| Compound | Space group | Case | Theory | Remark | Cleaving energy [J m⁻²] |
|---|---|---|---|---|---|
| IrSnSe₄ | C2/m, monoclinic | nanosheet, layer count 2 | rVV10 | - | 0.50 |
| LiYI₄ | P2/m, monoclinic | nanosheet, 1 monolayer | LDA | - | 0.12 |
| ZrS₂ | R-3m, rhombohedral | nanosheet, 1 monolayer | SevenNet-l3i5+D3(BJ) (machine-learned potential) | - | 0.38 |
| InGa₃Se₃S | Pm, monoclinic | nanosheet, 1 monolayer | r²SCAN+D3(BJ) | - | 0.26 |
| PtSe₂ | R-3m, rhombohedral | nanosheet, layer count 5 | r²SCAN+rVV10 | - | 0.38 |
| V₂CdBr₆ | C2/m, monoclinic | nanosheet, 1 monolayer | r²SCAN+D3(BJ)-ATM | not the ground state | 0.17 |
| InAlTe₃ | R3m, rhombohedral | nanosheet, layer count 2 | r²SCAN+D3(BJ) | - | 0.34 |
| Ca₂PbBr₆ | C2/m, monoclinic | nanosheet, layer count 2 | r²SCAN+D3(BJ) | - | 0.18 |
| tolbachite (CuCl₂) | C2/m, monoclinic | nanosheet, 1 monolayer | r²SCAN+D3(BJ) | - | 0.22 |
| Sb3AsSe6 | P21/m | sheet, 2 layers | HSE06+D3 | - | 0.37 |
| CdSnSeTe | R3m, rhombohedral | nanosheet, layer count 4 | r²SCAN+D3(BJ) | - | 0.33 |
| Sb2STe2 | Pm | sheet, 2 layers | r²SCAN+D3(BJ) | - | 0.33 |